{"compound": "Li3Ce2PuS6", "space_group": "C2/m, monoclinic", "method": "DFT (r2SCAN)", "me* (4° from a*) [m_e]": 14, "me*[010] [m_e]": 23, "effective electron mass at 4° to the c direction [m_e]": 29}